| Crystal | Space group | Case | Theory | Remark | Result |
|---|---|---|---|---|---|
| V₈Ru | I4/mmm | - | DFT-r2SCAN | - | a 8.951 Å; cell length c 2.962 Å; crystallographic density D_x 7.117 g/cm³; average nearest-neighbor distance ⟨d_NN⟩ 2.568 Å; smallest interatomic separation 2.562 Å |
| RuGa2 | Fddd | - | DFT-HSE06 | - | mean atomic volume 13.9 A^3/atom |
| Ba₅BiAs₂ | I4/mcm | - | r²SCAN+rVV10 | - | DOS at E_F 0.048 per eV per atom |
| CuZnGaSe₃ | Cm | electrons as charge carriers | HSE06 + spin-orbit coupling | - | highest power factor normalised by the relaxation time at room temperature 1.4 ×10¹⁰ W/(m K² s); highest power factor normalised by the relaxation time at 600 K 6.3 ×10¹⁰ W/(m K² s); highest power factor normalised by the relaxation time at 900 K 16 ×10¹⁰ W/(m K² s) |
| Cs₃AlTe₃ | P2₁/c | - | r²SCAN+rVV10 | - | electron effective mass at 13° from the normal to the ab plane 0.64 m0; effective mass of electrons along the crystallographic b axis 0.77 m0; electron mass 13° off the a-axis 3.4 m0 |
| CaZnGa₃ | I4mm | - | DFT-r2SCAN | - | ρλ product along the least favorable axis 54.5 ×10⁻¹⁶ Ω m² |
| K2ThBr6 | P-31m | +2% uniaxial strain along [11-20], other dimensions held | HSEsol | - | computed direct band gap 5.532 eV |
| BaSrPt₂Sn₆ | Amm2 | - | DFT-HSE06 | - | electronic density of states near the Fermi level (within about 0.4 eV) 0.319 states/eV per atom; arithmetic mean of the Voigt and Reuss shear moduli 26.97 GPa; Young's modulus (Voigt–Reuss–Hill average) 71.66 GPa; max. Γ phonon freq. (computed cell) 189.4 cm^-1; ΔH_mix relative to BaPtSn₃ (I4mm) and SrPtSn₃ (I4mm) 0.576 meV/atom; Poisson's ratio ν_H in the Hill approximation 0.328 |
| BiCrO₄F(110) surface | C2/m | outermost layer half a plane of O, subsurface half a plane of O and Cr | DFT-r2SCAN | - | E − E_VBM of occupied surface states 0.46 eV; mean in-plane tensile surface stress 1.0 N/m |
| CaGe2O5 | P-1 | self-trapped hole | DFT-r2SCAN | - | self-trapping energy 0.87 eV; trap level above the valence band edge 2.08 eV; distortion energy E_dist 1.21 eV; hopping barrier 0.36 eV |
| PbBPO₅ | P3₁21 | - | DFT-r2SCAN | - | P-site V_zz 5.22 ×10²¹ V/m²; electric field gradient asymmetry η at the phosphorus nucleus 0.87 |
| Sn₃GeO₈ | P4̄m2 | (110) in-plane biaxial strain of +2% | DFT-PBEsol | without LO-TO splitting | highest Γ-point phonon frequency 753 cm^-1 |